Task: estimate the r²SCAN result for RbAu(N3)4 in C2/c.
Answer: electron mass (at 13° from [101]) 2.3 m_e, electron mass (along b) 5.8 m_e and electron mass (at 23° from c) 17 m_e

Q: What does r2SCAN+rVV10 give for C₂₂H₁₆O in P1̄, No. 2?
A: The electron mass (at 2° from c) is 9.5 m_e.